First-principles data

SiSn in R-3m / r2SCAN (remark: without LO-TO splitting) / highest Γ-point phonon frequency 379 cm⁻¹